1. monoclinic CrBr2Cl (space group #12): r2SCAN + spin-orbit coupling magnetic anisotropy constant 0.071 MJ/m³, magnetic anisotropy energy 0.045 meV per magnetic atom, spin magnetisation 0.34 T